First-principles data

According to HSE06 hybrid DFT, Ca2Ge7O16 [P-4b2] has a theoretical smallest direct band-gap energy E_g,dir of 5.11 eV, a theoretical energy gap including spin-orbit interaction of 5.08 eV, a density of 4.65 g/cc and an E_hull (compound itself excluded from the hull) of -15 meV per atom. Experiment gives Ca2Ge7O16 (P-4b2) an optical gap of 5.5 eV (powder, diffuse reflectance).
According to HSE06+SOC, p-type conduction in wurtzite zinc sulfide [P6_3mc] has a maximum power factor divided by relaxation time at 300 K of 9.8 ×10¹⁰ W/(m K² s), a maximum power factor divided by relaxation time at 600 K of 32 ×10¹⁰ W/(m K² s) and a maximum power factor divided by relaxation time at 900 K of 59 ×10¹⁰ W/(m K² s).
According to r2SCAN+rVV10, YAgSnTe3 [P2_1/m] has an energy separation between the two highest valence bands of 0.08 eV.
According to r2SCAN meta-GGA, the (010) surface of Cs2Zn(N3)4 [Pca21] (ending in Cs (out of Cs2N2) over half a plane of N, half a plane of N, half a plane of N, CsN2 (out of Cs2N2) and N) has a surface energy of 0.20 J/m².
At the r2SCAN shifted to the HSE06 gap level, HgGe(PO4)2 [C2/m] shows an energy at which direct absorption first reaches 1 per micrometre of 5.82 eV, a theoretical onset–gap separation (E_onset − E_gap) of 1.37 eV, an energy at which direct absorption first reaches 10 per micrometre of 6.49 eV, an α_direct at λ = 589 nm of 0.00 per μm and an ideal solar conversion efficiency of a 0.5 micron thick PV cell without phonon-assisted absorption of 0.0 %.
At the r2SCAN meta-GGA level, Sc3Mn4Ge4 [Immm] shows an elastic constant C44 of 48.3 GPa, an elastic constant C55 of 57.2 GPa and an elastic constant C66 of 79.0 GPa.
At the r2SCAN meta-GGA level, CoNi8(301) surface [I4/mmm] (CoNi8-terminated, with CoNi8 beneath) shows a direction-averaged surface stress (tensile positive) of 2.2 N/m.
At the r2SCAN meta-GGA level, BaCuSi2O6 (Han purple) [I4_1/acd] (at 300 K) shows a median mean free path of heat-carrying phonons of 2.5 nm, a median v_g (heat carriers) of 2.1 km s⁻¹ and a median relaxation time of heat-carrying phonons of 1.3 ps.